Compound, Symmetry, Case, Functional, Remark, Result
RuAl4, Cm, -, r2SCAN, -, calculated band gap E_g 0.00 eV
TiVCu4In2, "P4/mmm, No. 123", -, r²SCAN with spin–orbit coupling, -, V orbital magnetic moment (spin quantization axis along a) -0.035 μ_B; μ_orb of V (spins ∥ c) -0.036 μ_B
amorphous W–O (25 at.% W and 75 at.% O), -, "point defect P_W, avg. over sites", HSE06, this method missed its lab check; a learned potential made the glass; only 2 of 6 sites gave a value, "E_t − E_V, vertical transition -1 → 0 0.10 eV; vertical transition level (-1 → 0), depth below the conduction band minimum 3.62 eV"
ordered Ba0.25Sr0.75TiO3, "P4/mmm, No. 123", n-type carriers, r²SCAN with spin–orbit coupling, -, thermoelectric power at 900 K and a carrier density of 1e+18 cm⁻³ -757 μV K⁻¹; thermoelectric power at 900 K and a carrier density of 1e+19 cm⁻³ -559 μV K⁻¹; thermoelectric power at 900 K and a carrier density of 1e+20 cm⁻³ -362 μV K⁻¹; thermoelectric power at 900 K and a carrier density of 1e+21 cm⁻³ -172 μV K⁻¹